Calculated properties

| Crystal | Symmetry | System | Theory | Result |
|---|---|---|---|---|
| EuAcMg2 | P4/mmm | 151Eu Mössbauer spectrum | r2SCAN | Eu isomer shift δ (vs. EuF3) -7.3 mm/s; nuclear quadrupole coupling constant of europium 0.77 mm/s; EFG tensor eigenvalue Vzz for Eu 0.61 ×10²¹ V/m²; EFG asymmetry parameter η at the Eu site 0.00 |
| EuHfS3 | Pnma | 151Eu Mössbauer spectrum | r2SCAN | Eu isomer shift δ (vs. EuF3) -11.1 mm/s; nuclear quadrupole coupling constant of europium -9.36 mm/s; EFG tensor eigenvalue Vzz for Eu -7.44 ×10²¹ V/m²; EFG asymmetry parameter η at the Eu site 0.28 |
| K2EuNb5O15 | Pbam | 151Eu Mössbauer spectrum | r2SCAN | Eu isomer shift δ (vs. EuF3) -1.4 mm/s |
| LaEuPt2Ge4 | Amm2 | 151Eu Mössbauer spectrum | r2SCAN | Eu isomer shift δ (vs. EuF3) -9.9 mm/s; nuclear quadrupole coupling constant of europium 5.49 mm/s; EFG tensor eigenvalue Vzz for Eu 4.37 ×10²¹ V/m²; EFG asymmetry parameter η at the Eu site 0.35 |
| EuMo2Ge2N | P4/mmm | 151Eu Mössbauer spectrum | r2SCAN | Eu isomer shift δ (vs. EuF3) -9.1 mm/s; nuclear quadrupole coupling constant of europium -4.02 mm/s; EFG tensor eigenvalue Vzz for Eu -3.20 ×10²¹ V/m²; EFG asymmetry parameter η at the Eu site 0.00 |
| EuLu2O4 | Pnma | 151Eu Mössbauer spectrum | r2SCAN | Eu isomer shift δ (vs. EuF3) -11.9 mm/s; nuclear quadrupole coupling constant of europium -6.35 mm/s; EFG tensor eigenvalue Vzz for Eu -5.05 ×10²¹ V/m²; EFG asymmetry parameter η at the Eu site 0.79 |